KBiCu₂S₃ in P1̄, triclinic
functional: r2SCAN meta-GGA
energy above hull: 35 meV/atom
cohesive energy: 3.42 eV/atom
density: 4.99 g/cm³
formation energy with spin-orbit coupling: -0.560 eV/atom

ZrCo₃B₂ in R3̄m, rhombohedral
functional: r2SCAN meta-GGA
unscreened plasma energy of free electrons: 3.17 eV
least unscreened plasma energy over polarisations: 2.32 eV
lowest plasmon: 22.07 eV
plasmonic quality −ε1/ε2 at 633 nm: 0.09
sunlight absorbed by an opaque piece: 42 %
daylight through a 10 nm film: 20 %

InAlP₂ in P4̄m2, tetragonal, Al vacancy defect (Vac_Al)
functional: r²SCAN with HSE06 band edges
zero phonon line (electron capture at charge -1): 1.24 eV
relaxation energy (electron capture at charge -1): 0.20 eV
mean phonon energy (electron capture at charge -1): 25 meV
emission peak if radiative (electron capture at charge -1): 1.05 eV

Fe₃Co₂Ir₄ in C2/m, monoclinic
functional: r2SCAN meta-GGA
sizes of spin moments (with spin-orbit coupling, Co): 1.87 μB